Calculated properties

CoCuNiS4Sn (Pc) by r²SCAN+rVV10 -> largest local moment 2.13 μ_B, saturation magnetisation μ_0M_s 0.00 T, ferromagnetic stabilization energy relative to the lowest competing magnetic order -26 meV per magnetic atom
NbVCP (P63mc) by DFT-r2SCAN -> ħω_p (intraband, unscreened) 4.27 eV, smallest principal value of unscreened ħω_p 4.13 eV, lowest plasmon frequency 22.11 eV, absorptance averaged over the solar spectrum in the opaque limit 44 %, visible transmittance T_vis at a film thickness of 10 nm 24 %, spectral width of the hyperbolic regime 0.00 eV
CuIrGa2 (Fm-3m) by DFT (LDA) -> formation enthalpy -0.20 eV per atom
Ni5Pt5Y2 (Pmmm) by DFT-r2SCAN -> computed VBM–CBM gap 0.00 eV
Hf2MgPt9 (P4/mmm) by DFT-r2SCAN -> elastic shear modulus 103 GPa, Young modulus 269 GPa, Poisson's coefficient ν 0.31, ρ 18.8 g/cm^3, bulk modulus of elasticity 233 GPa, universal elastic anisotropy index 0.29
Al3N4Y (Cm), point defect V_N, site 2a at 0.57 0 0.27 by DFT-HSE06 (remark: further charges may be stable) -> zero-phonon transition energy for electron capture by the q = +2 defect 2.31 eV, Franck–Condon shift for electron capture at charge +2 0.80 eV, ⟨ħω⟩ (e⁻ capture, initial q = +2) 50 meV, lower bound on the electron–phonon coupling strength (Huang–Rhys S) for electron capture at defect charge +2 16.0, classical nonradiative multiphonon (NMP) barrier for electron capture in charge state +2 0.72 eV, luminescence band maximum for radiative capture of an electron by the defect with charge +2 1.51 eV
sodium metaborate (Cmc2_1), +3% uniaxial strain along [010], other dimensions held by DFT-PBEsol -> frequency of the lowest Γ-point optical mode (negative values denote imaginary frequencies) 75.04 1/cm
Ba8HfO24Ti7 (I4mm), n-type carriers by HSE06 + spin-orbit coupling -> Seebeck coefficient α for a doping density of 1e+18/cm³ at 300 K -524 μV/K, Seebeck coefficient α for a doping density of 1e+19/cm³ at 300 K -325 μV/K, Seebeck coefficient α for a doping density of 1e+20/cm³ at 300 K -131 μV/K, Seebeck coefficient α for a doping density of 1e+21/cm³ at 300 K -19 μV/K
HgMgP4Sn2 (I-4), at 300 K by r²SCAN+rVV10 -> frequency at which the normalised accumulated lattice thermal conductivity for 100 nm crystallites reaches 50% 66 1/cm, frequency at which the normalised accumulated lattice thermal conductivity for 100 nm crystallites reaches 90% 124 1/cm
Bi2S4Sr (R-3m) by r²SCAN shifted to the HSE06 gap + spin-orbit coupling -> computed absorption threshold measured from the band-gap energy 0.10 eV, direct absorption onset at α = 10 μm⁻¹ 2.06 eV, α at 589 nm (direct transitions only) 13 per μm, maximum theoretical PV efficiency for a 0.5-micrometer-thick absorber (direct absorption only) 29.5 %
Sr2NiPdSe4 (C2/m) by PET-OMat-S (machine-learned potential) -> cell volume per atom 25.7 Å³/atom
C15H14N4O (P-1) by r²SCAN+rVV10 -> mean C Bader volume 9.5 Å³, mean H Bader volume 5.7 Å³, mean O Bader volume 13.4 Å³, mean N Bader volume 16.8 Å³
Cl7Cs3Mg2 (I4/mmm) by DFT-HSE06 -> computed smallest direct band-gap energy Eg,dir 6.24 eV, computed energy gap including spin-orbit interaction 6.04 eV
zinc diphosphide (Pna2_1) by DFT-r2SCAN -> ρ 3.585 g/cm^3, average distance from each atom to its closest neighbor 2.234 Å, a-axis lattice constant 9.229 Å, lattice parameter b 5.108 Å, c-axis lattice parameter 5.004 Å, mean nearest-neighbour (NN) distance of zinc for a coordination number of 4 2.375 Å [measured: ZnP2 (β, monoclinic, P21/c): density = 3.55 g/cm³]
Ba3P4 (Fdd2) by r²SCAN+rVV10 and r²SCAN -> Fröhlich coupling constant α for electrons 1.27, electron polaron binding energy 30 meV, polaronic electron mass 0.99 m₀, Fröhlich coupling constant α for holes 1.31, Eb (hole polaron) 30 meV, hole polaron effective mass 1.1 m₀
CrF4Sr (C2/c) by r²SCAN+U -> net spin moment 0.67 μB/atom
RuO2(110) [P4_2/mnm]/RuAs2(101) [Pnnm] interface by r²SCAN+rVV10 (remark: this method failed a lab check: work of separation) -> interface separation energy 1.98 J/m2
Al7La3Pt4 (C2/m) by DFT-r2SCAN -> ħω_p (intraband, unscreened) 3.00 eV, smallest principal value of unscreened ħω_p 2.32 eV, lowest plasmon frequency 14.55 eV, negative of the ratio of the real to the imaginary part of the permittivity at 633 nm 0.39, absorptance averaged over the solar spectrum in the opaque limit 38 %, visible transmittance T_vis at a film thickness of 10 nm 26 %
InK5Mo4O16 (C2/c) by DFT-r2SCAN -> potassium 3p occupation number per atom 6.0, K 3p-band center vs. VBM (occupied states) -10.91 eV, indium 5s occupation number per atom 0.5, In 5s-band center vs. VBM (occupied states) -5.10 eV, indium 5p occupation number per atom 0.7, In 5p-band center vs. VBM (occupied states) -3.54 eV
defect chalcopyrite ZnGa2Te4 (I-4), Cr on Zn's site, in the growth that favours it most by r²SCAN+rVV10 with HSE06 band edges (remark: further charges may be stable) -> defect formation energy at mid-gap 0.86 eV
tetragonal cesium strontium chloride by DFT-HSE06 -> cell volume per atom 36.0 Å³/atom
Mg2Ag7Sn2 (C2/m) by DFT-r2SCAN -> absorptive part of the interband relative permittivity at 3 eV 9.5, absorptive part of the interband relative permittivity at 5 eV 3.1
Be4SeTe3 (P-4m2), point defect V_Te, site 2f at 0.5 0.5 0.26 by DD-RSH-CAM (remark: further charges may be stable) -> trap level Et − Ev (2+/+) 1.48 eV, trap depth Ec − Et (2+/+) 1.43 eV, trap level Et − Ev (+/0) 1.60 eV, trap depth Ec − Et (+/0) 1.30 eV
Ag2MgAlTe4 (I-4) by r²SCAN+rVV10 -> ρλ along the worst axis 34.3 ×10⁻¹⁶ Ω m²